B2In5N8Sc in #156 | LDA (remark: doubtful: it includes the strain energy of another functional's geometry) | formation energy -0.46 eV/atom
Al3Ca2Mn in #212 | r2SCAN | formation energy -0.28 eV/atom